Calculated properties

Compound  Symmetry  Case  Functional  Remark  Result
beta-copper niobate  -  -  HSE06, on the structure from r²SCAN+U, of the electrons alone, at long wavelengths  -  optical anisotropy Δn 0.023; refractive index n 2.232
cubic CuAu₃  Pm3̄m  -  r2SCAN meta-GGA  without LO-TO splitting  maximum zone-center phonon frequency (no LO-TO splitting) 157 cm⁻¹
orthorhombic PtCuAu  Cmcm  -  r2SCAN meta-GGA  -  Pt 5d orbital occupancy per atom 9.1; DOS-weighted average of E − E_F over occupied Pt 5d states -2.91 eV; Cu 3d orbital occupancy per atom 9.8; DOS-weighted average of E − E_F over occupied Cu 3d states -2.35 eV; Au 5d orbital occupancy per atom 9.7; DOS-weighted average of E − E_F over occupied Au 5d states -4.60 eV
trigonal TlSrSmBr₆  P3̄1c  -  r²SCAN+rVV10 shifted to the HSE06 gap  4f levels left out  optical absorption edge at 1 μm⁻¹ (direct transitions only) 4.73 eV; calculated absorption onset energy minus bandgap 0.28 eV; optical absorption edge at 10 μm⁻¹ (direct transitions only) 4.92 eV; direct optical absorption coefficient α at λ = 589 nm 0.00 per μm; ideal PCE at 0.5 μm absorber thickness (direct transitions only) 0.0 %
orthorhombic CaFeIr  Imma  -  r2SCAN meta-GGA  -  largest spin magnetic moment in an atom-centered sphere 2.99 Bohr magnetons; min E(other magnetic orders) − min E(altermagnetic orders) -103 meV per magnetic atom
tetragonal YbCu₂Ge₂  I4/mmm  -  r2SCAN meta-GGA  -  B_0 97 GPa
YbPuGe2O7  C2  -  r²SCAN+U  -  Ge–O nearest-neighbor distance 1.74 Å; Yb–O nearest-neighbor distance 2.24 Å; Pu–O nearest-neighbor distance 2.30 Å
hexagonal MoSe₂ (0001) covered by hexagonal V₂AlC (0001)  -  -  r²SCAN+rVV10 with HSE06 band edges  this method failed a lab check: a barrier's change between two metals on one substrate  electron barrier height 0.556 eV; hole barrier height 0.845 eV
orthorhombic ZnAlON  Pna2₁  -  r2SCAN meta-GGA  -  theoretical density 4.59 g/cm3; energy relative to the most stable decomposition products -11 meV/atom; cohesive energy of the solid 4.86 eV/atom
Au2SnBi  -  (001) film, about 8 Å thick ({10-10} on the underlying hexagonal axes), with In for the outermost Bi  HSE06 hybrid DFT  -  near-Fermi-level density of states (DOS, window half-width ≈ 0.2 eV) 0.389 states/eV per atom
orthorhombic KCuHfSe₂S  Cmcm  -  r2SCAN meta-GGA  -  m_e* (DOS) 1.5 m_e; effective density of states at the conduction band edge at 300 K 4.6e+19 cm⁻³; gap to the next-higher conduction band 0.01 eV; hole effective mass m_h* 0.57 m_e; m_dh* 0.97 m_e; 300 K effective density of valence-band states N_V 2.4e+19 cm⁻³
Ta5W3  P4/mmm  -  r2SCAN meta-GGA  metallic, and in good metals electrons carry most of the heat  electron thermal conductivity k_e at 300 K (WF law) 67 W/mK; B/G 3.67; compressional wave velocity 4.29 km s⁻¹; shear sound velocity 1.92 km s⁻¹; Debye velocity 2.17 km s⁻¹; Θ_D 250 K; minimum lattice thermal conductivity 0.68 W/mK
rhombohedral Zr₂B  R3m  -  DFT (PBEsol)  -  atomic volume 16.5 A^3/atom
cubic FeNi₇  Fm3̄m  -  r2SCAN meta-GGA  -  largest atomic magnetic moment 3.13 Bohr magnetons; J_s 1.09 T; Fermi-level spin polarization magnitude 67 %; energy by which FM order is favored over the best competing order 61 meV per magnetic atom
Ba4Sn2Bi5  P2/m  -  r²SCAN+SOC  -  near-Fermi-level density of states (DOS, window half-width ≈ 0.4 eV) 0.445 states/eV per atom
orthorhombic VZn₃  Cmcm  -  vdW-DF-cx  doubtful: it includes the strain energy of another functional's geometry  E_form 0.02 eV/atom
FrRuS2  Immm  -  r²SCAN+rVV10  -  absolute value of the spin moment μ_S at the Ru site (SOC included) 0.74 Bohr magnetons
orthorhombic Sr₃GeSe₄  Pmm2  -  r²SCAN+rVV10 shifted to the HSE06 gap  -  calculated absorption onset energy minus bandgap 0.04 eV; direct optical absorption coefficient α at λ = 589 nm 8.2 per μm; ideal PCE at 0.5 μm absorber thickness (direct transitions only) 27.4 %
epsilon-indium monoselenide  -  +3.38% shear strain between [1-100] and [0001]  HSE06+D3  -  mean nearest-neighbour distance 2.638 Å; shortest In–neighbor distance in the first coordination shell 2.637 Å; maximum first-shell bond length around indium 2.789 Å
tetragonal Cs₂Rb₅O₂Cl₃  I4/mmm  -  r²SCAN+rVV10  -  m_e* (DOS) 0.44 m_e; effective density of states at the conduction band edge at 300 K 7.2e+18 cm⁻³; gap to the next-higher conduction band 0.64 eV; hole effective mass m_h* 1.5 m_e; m_dh* 5.0 m_e; 300 K effective density of valence-band states N_V 2.8e+20 cm⁻³
cubic SnTe (111) with a cubic BaF₂ (111) overlayer  -  -  r²SCAN+rVV10  -  work of separation W_sep 0.290 J/m²; shortest nearest-neighbor distance across the interface 2.84 Å; interfacial dipole shift -0.591 eV
cubic MgIr₂Ga  Fm3̄m  -  r2SCAN meta-GGA  -  lowest zone-centre optic mode frequency (negative when imaginary) 144.9 cm⁻¹
orthorhombic Pt₂FeCo  Imm2  -  DFT (PBEsol)  -  calculated band gap E_g 0.00 eV
HfZrIr2Co2Pb2  P-4m2  -  MACE-MPA-0 (machine-learned potential)  -  elastic constant C44 59.21 GPa; Poisson's ratio from the Hill-averaged bulk and shear moduli 0.385; aggregate compressional wave velocity V_P 4.032 km s⁻¹; transverse sound velocity v_t of the polycrystalline aggregate 1.743 km s⁻¹; Debye temperature from elastic wave velocities 226.8 K